Formula, Space group, System, Method, Result, experiment
Ta3Fe3AlSi5, Immm, -, r2SCAN meta-GGA, magnetic moment 0.00 μB/atom, -
TiVP2, P-3m1, -, r2SCAN meta-GGA, field gradient Vzz (Ti) -4.15 ×10²¹ V/m²; field gradient's asymmetry (Ti) 0.08; quadrupole coupling size (Ti) 24.8 MHz; highest NQR line (Ti) 5.30 MHz; field gradient Vzz (V) -3.05 ×10²¹ V/m²; field gradient's asymmetry (V) 0.25, -
KCdGeAs2, P-1, -, r2SCAN meta-GGA, computed least direct gap 1.12 eV, -
Gd2(C3H2O6)3·6H2O, R32, -, r2SCAN+rVV10, energy above hull 65 meV/atom; cohesive energy 4.91 eV/atom; density 2.52 g/cm³, -
ScWMn4, F-43m, -, r2SCAN meta-GGA, field gradient Vzz (Mn) 1.62 ×10²¹ V/m²; field gradient's asymmetry (Mn) 0.79; quadrupole coupling size (Mn) 13.0 MHz; highest NQR line (Mn) 3.55 MHz, -
Sn2SiS4, P2_1/c, -, HSE06 hybrid DFT, computed least direct gap 2.57 eV; computed band gap with spin-orbit coupling 2.48 eV; computed least direct gap with spin-orbit coupling 2.55 eV, band gap 2.0 eV (monoclinic)
CsCdCl2Br, P4/mmm, -, r2SCAN meta-GGA, mean electronic relative permittivity 3.349; long-wavelength refractive index (mean over directions) 1.830; birefringence (extraordinary less ordinary index) 0.049, -
rock-salt strontium telluride, Fm-3m, negative charge carriers (e⁻), HSE06 + SOC, Seebeck coefficient at 300 K (doping 1e+18 per cm³) -477 μV/K; Seebeck coefficient at 300 K (doping 1e+19 per cm³) -282 μV/K; Seebeck coefficient at 300 K (doping 1e+20 per cm³) -112 μV/K; Seebeck coefficient at 300 K (doping 1e+21 per cm³) -27 μV/K, -